First-principles data

Task: estimate the r2SCAN meta-GGA result for MgBe4Se5 (I-4).
Answer: shear modulus 43 GPa and Young's modulus E 107 GPa

Task: estimate the r2SCAN meta-GGA result for the barium lanthanum ruthenium germanide BaLaRu2Ge2 (P4mm).
Answer: shear modulus 28.0 GPa, Young's modulus E 68.9 GPa, ν 0.23, theoretical density 6.95 g/cm^3, bulk modulus under hydrostatic loading 28.7 GPa and universal anisotropic index 4.1

Task: estimate the r²SCAN+rVV10 result for RbGe3As3 (Pnma).
Answer: shear modulus 19 GPa and Young's modulus E 45 GPa

Task: estimate the r2SCAN meta-GGA result for the Y-Re compound YRe2 (P6_3/mmc).
Answer: shear modulus 54.7 GPa, Young's modulus E 151 GPa, ν 0.38, theoretical density 13.8 g/cm^3, bulk modulus under hydrostatic loading 214 GPa and universal anisotropic index 0.52

Q: What does r2SCAN meta-GGA give for the Sr-Rh-Ga compound Sr2Rh2Ga (C2/c)?
A: The shear modulus is 27.5 GPa, the Young's modulus E is 72.6 GPa, the ν is 0.32, the theoretical density is 6.52 g/cm^3, the bulk modulus under hydrostatic loading is 66.7 GPa and the universal anisotropic index is 0.32.

Task: estimate the r2SCAN meta-GGA result for the Hf-Mo-Sn compound Hf2MoSn (P4/mmm).
Answer: shear modulus 59.9 GPa, Young's modulus E 158 GPa, ν 0.32, theoretical density 12 g/cm^3, bulk modulus under hydrostatic loading 144 GPa and universal anisotropic index 0.36

Q: What does r2SCAN meta-GGA give for the magnesium scandium gallium sulfide MgScGaS4 (Pnma)?
A: The shear modulus is 33.3 GPa, the Young's modulus E is 85.2 GPa, the ν is 0.28, the theoretical density is 3.04 g/cm^3, the bulk modulus under hydrostatic loading is 63.8 GPa and the universal anisotropic index is 0.19.

Q: What does r2SCAN meta-GGA give for ScCu2Ga (P63/mmc)?
A: The shear modulus is 59.2 GPa, the Young's modulus E is 152 GPa, the ν is 0.28, the theoretical density is 6.65 g/cm^3, the bulk modulus under hydrostatic loading is 115 GPa and the universal anisotropic index is 0.09.

Task: estimate the r2SCAN meta-GGA result for the Pd-Pt-Ga-Al compound PdPtGa2Al (P3m1).
Answer: shear modulus 56 GPa and Young's modulus E 148 GPa

Experiment gives BaYSi4N7 (P63mc) a density of 4.634 g/cm³ (powder, from X-ray cell).
Task: estimate the r2SCAN meta-GGA result for BaYSi4N7 (P6_3mc).
Answer: shear modulus 117 GPa, Young's modulus E 288 GPa, ν 0.24, theoretical density 4.62 g/cm^3, bulk modulus under hydrostatic loading 182 GPa and universal anisotropic index 0.02

Q: What does r2SCAN meta-GGA give for the Y-Sc-Pt-Ga compound Y2ScPt4Ga3 (P-4m2)?
A: The shear modulus is 29.5 GPa, the Young's modulus E is 82.4 GPa, the ν is 0.40, the theoretical density is 10.7 g/cm^3 and the bulk modulus under hydrostatic loading is 133 GPa.

Q: What does r²SCAN+U give for the copper beryllium oxide Cu2BeO4 (I4_1/amd)?
A: The shear modulus is 68 GPa and the Young's modulus E is 173 GPa.